monoclinic Pb(OH)Cl [C2/m], O-site N, growth conditions most conducive to defect formation; r2SCAN+rVV10 with HSE06 band edges; ΔE$_{f}$(q = +3) with the Fermi energy at the VBM 1.53 eV; ΔE$_{f}$(q = +2) with the Fermi energy at the VBM 1.45 eV; ΔE$_{f}$(q = +1) with the Fermi energy at the VBM 2.38 eV; ΔE$_{f}$(q = 0) with the Fermi energy at the VBM 3.49 eV; ΔE$_{f}$(q = -1) with the Fermi energy at the VBM 4.62 eV